Crystal & Space group & Case & Theory & Result \\
\hline
Ba2MgAu4Si3 & P-4m2, #115 & - & DFT (r2SCAN) & calculated band gap with spin-orbit coupling 0.00 eV \\
Ag13Au2 & P-1, #2 & - & DFT (r2SCAN) & calculated band gap with spin-orbit coupling 0.00 eV \\
Ta4Pd3S16 & C2/m, #12 & - & hybrid DFT (HSE06) & calculated band gap with spin-orbit coupling 0.00 eV \\
Ag5Al25Se2S38 & C2, #5 & - & hybrid DFT (HSE06) & calculated band gap with spin-orbit coupling 2.14 eV; density 3.30 g/cm³; energy above competing phases 40 meV/atom \\
Y2GaSn & P2_1/m, #11 & - & DFT (r2SCAN) & calculated band gap with spin-orbit coupling 0.00 eV \\
BaCaGa4O8 & Imm2, #44 & temperature: 300, carriers: electrons, doping: 19 & r2SCAN's bands with HSE06's correction to the gap (with spin-orbit coupling) & calculated band gap with spin-orbit coupling 4.88 eV \\
LaScSn & I4/mmm, #139 & - & DFT (r2SCAN) & calculated band gap with spin-orbit coupling 0.00 eV \\
InGa6Al5O18 & P3, #143 & - & hybrid DFT (HSE06) & calculated band gap with spin-orbit coupling 5.32 eV \\
La5Cu2Bi & I4/mcm, #140 & - & DFT (r2SCAN) & calculated band gap with spin-orbit coupling 0.00 eV \\
HfNbSn & I4mm, #107 & - & DFT (r2SCAN) & calculated band gap with spin-orbit coupling 0.00 eV \\
Sr2PdAu2 & C2/m, #12 & - & DFT (r2SCAN) & calculated band gap with spin-orbit coupling 0.00 eV \\
Ti11Ir4Ga9 & Cmmm, #65 & - & DFT (r2SCAN) & calculated band gap with spin-orbit coupling 0.00 eV \\
Ce2Ir3Si5 & Ibam, #72 & - & DFT (r2SCAN) & calculated band gap with spin-orbit coupling 0.00 eV \\
Si2.278Ge0.722N4 & P6_3/m, #176 & random substitutional alloy & hybrid DFT (HSE06) & calculated band gap with spin-orbit coupling 5.44 eV; calculated least direct gap 5.59 eV \\
Y5SnSi2 & I4/mcm, #140 & - & DFT (r2SCAN) & calculated band gap with spin-orbit coupling 0.00 eV \\
CaCoIrSi2 & I-4m2, #119 & - & DFT (r2SCAN) & calculated band gap with spin-orbit coupling 0.00 eV \\